Calculated properties

Crystal & Symmetry & Case & Functional & Result \\
\hline
VGe$_{2}$ & I4/mmm, no. 139 & +1.8% shear, axes [001] and [110] & r2SCAN & lowest Γ-point phonon frequency excluding acoustic modes (imaginary reported as negative) 166.4 cm^-1 \\
B$_{2}$PAs & P$\bar{4}$m2, no. 115 & at 4 GPa & r2SCAN & lowest Γ-point phonon frequency excluding acoustic modes (imaginary reported as negative) 261.1 cm^-1; average lattice thermal conductivity at 300 K 473.6 W/m·K; 300 K lattice thermal conductivity (LTC) transverse to the c axis 506.5 W/m·K; lattice thermal conductivity κ$_{L}$ along c at 300 K 407.8 W/m·K; isotopically pure lattice thermal conductivity κ$_{pure}$ at 300 K, averaged over x, y and z 509.7 W/m·K \\